Computed values

amorphous Al75Sc25 oxide by r2SCAN+rVV10 (remark: a learned potential made the glass; this method failed its lab check; its conductivities tend to be low) -> Allen-Feldman thermal conductivity at 300 K 1.44 W/(m K), thermal diffusivity at 300 K 0.573 mm²/s
glassy Ge₇Se₂₂Si₉Te₆₂ by r2SCAN+rVV10 (remark: a learned potential made the glass; this method failed its lab check; its conductivities tend to be low) -> Allen-Feldman thermal conductivity at 300 K 0.122 W/(m K), thermal diffusivity at 300 K 0.107 mm²/s
glassy Si–N–H (30 at.% Si, 30 at.% N and 40 at.% H, 2.188 g/cm3) by r2SCAN+rVV10 (remark: a learned potential made the glass; this method failed its lab check; its conductivities tend to be low) -> Allen-Feldman thermal conductivity at 300 K 0.733 W/(m K), thermal diffusivity at 300 K 0.386 mm²/s
glassy Ge₂₂Sb₃₁Se₄₇ by r2SCAN+rVV10 (remark: a learned potential made the glass; this method failed its lab check; its conductivities tend to be low) -> Allen-Feldman thermal conductivity at 300 K 0.161 W/(m K), thermal diffusivity at 300 K 0.118 mm²/s
glassy Al₂O₃-BaO-SiO₂-SrO (34.2 mol% BaO, 21.9 mol% SiO₂ and 6.8 mol% SrO, balance Al₂O₃) by r2SCAN+rVV10 (remark: a learned potential made the glass; this method failed its lab check; its conductivities tend to be low) -> Allen-Feldman thermal conductivity at 300 K 0.688 W/(m K), thermal diffusivity at 300 K 0.355 mm²/s
glassy SnO₂-MgO-Ga₂O₃ (30.1 mol% MgO and 3.6 mol% Ga₂O₃, balance SnO₂) by r2SCAN+rVV10 (remark: a learned potential made the glass; this method failed its lab check; its conductivities tend to be low) -> Allen-Feldman thermal conductivity at 300 K 0.854 W/(m K), thermal diffusivity at 300 K 0.339 mm²/s
glassy La₂O₃-doped SiO₂ (19.8 mol% La₂O₃) by r2SCAN+rVV10 (remark: a learned potential made the glass; this method failed its lab check; its conductivities tend to be low) -> Allen-Feldman thermal conductivity at 300 K 0.640 W/(m K), thermal diffusivity at 300 K 0.330 mm²/s
glassy Hf₀.₇₇Al₀.₂₃O₁.₈₈₅ by r2SCAN+rVV10 (remark: a learned potential made the glass; this method failed its lab check; its conductivities tend to be low) -> Allen-Feldman thermal conductivity at 300 K 0.845 W/(m K), thermal diffusivity at 300 K 0.333 mm²/s